{"compound": "Sr3Sb2O6", "space_group": "P-1, triclinic", "method": "r2SCAN", "K0 [GPa]": 45}
{"compound": "ZnLuCsTe2Se", "space_group": "Cmcm, orthorhombic", "method": "r2SCAN+rVV10", "Bader partial charge averaged over Cs sites [e]": 0.79, "Bader partial charge averaged over Lu sites [e]": 1.85, "Bader partial charge averaged over Zn sites [e]": 0.63, "Bader partial charge averaged over Te sites [e]": -1.07, "Bader partial charge averaged over Se sites [e]": -1.14}